Computed values

crystal	space group	theory	result
Hf2S8TaZr	#156	vdW-DF2	cell volume V 286.1 Å³; number of atoms in the cell 12
lithium aluminum telluride	#166	LDA	volume of the unit cell (hexagonal axes, Z = 3) 275.5 Å³